First-principles data

[r2SCAN+rVV10 with HSE06 band edges] monoclinic Cd2ZnTe3 (space group Cc), Co substitutional on Zn, Δμ at the growth limit of lowest defect ΔH_f: midgap formation energy = 0.40 eV
[r2SCAN with HSE06 band edges] tetragonal MgCuAs (space group P4/nmm), As monovacancy, Δμ at the growth limit of lowest defect ΔH_f (remark: further charges may be stable): midgap formation energy = 2.52 eV